Simulation summary

AgCr5S8 in P2_1/m, No. 11
functional: DFT-r2SCAN
formation energy: -0.94 eV per atom

MnAuGa in P6_3/mmc, No. 194
functional: WC
density of states within about 0.2 eV of the Fermi level: 0.572 states/eV per atom
spin polarisation near the Fermi level: -42.75 %
largest spin moment on one atom: 3.437 μB